First-principles data

Calculations on ordered Cs0.5K0.5I [P-3m1, trigonal] with MACE-MPA-0 (machine-learned potential) yield a cell volume V of 212.2 Å³ and a number of atoms in the cell of 4.
With LDA, we obtain for Ca2SnF8 [C2/m] a unit cell volume (Z = 2) of 286.3 Å³ and a volume per atom of 13.01 Å³.
Calculations on C5H14ClN3 [P21/c, monoclinic] with PET-OMAD-S+D3(BJ) (machine-learned potential) yield a unit cell volume (Z = 4) of 759.7 Å³.
With MACE-MPA-0 (machine-learned potential), we obtain for Hf4Ru3Zn [P4/mmm] a unit-cell volume of 138.7 Å³ and a number of atoms in the cell of 8.
With SCAN+rVV10, we obtain for PtTiSr2O6 [I4/m, tetragonal] a cell volume (20 atoms) of 240.1 Å³.
With PET-OMat-S (machine-learned potential), we obtain for In3ScS6 [R-3, rhombohedral] a conventional cell volume (hexagonal axes, Z = 6) of 1350 Å³.
Calculations on corundum-type In2O3 [R-3c] with PBEsol+D3(BJ) yield a unit-cell volume (hexagonal axes) of 383.8 Å³ and a number of atoms in the cell of 30.
Calculations on CaAu2Si2 [Fmmm] with TM yield a cell volume of 368.8 Å³ and a number of atoms in the cell of 20.
With PET-MAD-S 1.6 (machine-learned potential), we obtain for Ir3Al4 [R-3m] a unit cell volume (hexagonal axes) of 311.8 Å³ and a number of atoms in the cell of 21.
With HSE06, we obtain for Sn3HfO8 [I-42m, tetragonal] a volume of the conventional unit cell (24 atoms) of 270.5 Å³.
Calculations on CrV2O3F3 [P21, monoclinic] with PBE+U yield a unit cell volume (18 atoms) of 206.6 Å³.
With r2SCAN, we obtain for Tc2Ti2SrBa3O12 [Pn-3m, cubic] a volume of the conventional unit cell of 510.0 Å³ and a number of formula units Z of 2.
Calculations on SnAg2MgS4 [I222, orthorhombic] with AM05 yield a cell volume of 361.8 Å³, a number of atoms in the cell of 16 and a volume per atom of 22.61 Å³.
Calculations on AlBrCl [C2/m, monoclinic] with r²SCAN+rVV10 yield a cell volume V of 348.4 Å³ and a number of atoms in the cell of 12.
With r2SCAN, we obtain for Zn3BeTe4 [P-4m2, tetragonal] a unit-cell volume of 216.3 Å³ and a number of atoms in the cell of 8.
With PBE, we obtain for calcium acetylide-I a cell volume of 97.05 Å³, a number of formula units Z of 2 and a volume per atom of 16.17 Å³.
With rev-vdW-DF2, we obtain for CaCu2 [Imma] a cell volume V of 219.2 Å³ and a number of formula units Z of 4.
With r²SCANh, we obtain for ZnCuLiS2 [P3m1, trigonal] a cell volume V of 82.90 Å³ and a number of atoms in the cell of 5.
With r2SCAN, we obtain for Zn6Re [Fm-3m, cubic] a volume of the unit cell (Z = 4) of 423.6 Å³ and a volume per atom of 15.13 Å³.
Calculations on Co2Nb [Immm, orthorhombic] with AM05 yield a unit-cell volume (6 atoms) of 74.54 Å³ and a volume per atom of 12.42 Å³.
Calculations on Mg2Cu2O3 [Cmm2, orthorhombic] with r2SCAN yield a cell volume of 3086 Å³, a number of formula units Z of 44 and a volume per atom of 10.02 Å³.
Calculations on GdRbTeS [Pmmn, orthorhombic] with HSE06 yield a cell volume (8 atoms) of 274.3 Å³.
Calculations on TiZrN2 [P4/mmm, tetragonal] with PBE yield a unit cell volume of 44.08 Å³ and a number of formula units Z of 1.
With PBEsol, we obtain for ZrHf4CN4 [Imm2, orthorhombic] a unit-cell volume of 232.1 Å³ and a number of atoms in the cell of 20.